Simulation summary

At the DFT (r2SCAN) level, a (100) slab of triclinic Ge4MoO11 [P-1, triclinic] shows a surface formation energy of 0.43 J/m^2.

According to DFT (r2SCAN), the (101) surface of CaLaCo4Ge4 [P4/mmm] (3.7 Å film) has a surface formation energy of 1.51 J/m^2.